Computed values

Q: What does r2SCAN+rVV10 give for Nb(110) on a tetragonal zirconia-type ZrO₂(001) substrate?
A: The interfacial distance is 1.40 Å.

Q: What does r2SCAN+rVV10 give for Fe(110) on a NaF(110) substrate?
A: The interfacial distance is 2.40 Å.

Q: What does r2SCAN+rVV10 give for Ni(001) on BeO(10−10) (wurtzite structure)?
A: The interfacial distance is 2.05 Å.

Task: estimate the r2SCAN+rVV10 result for Sc(0001) on an AlN(112̄0) substrate.
Answer: interfacial distance 1.92 Å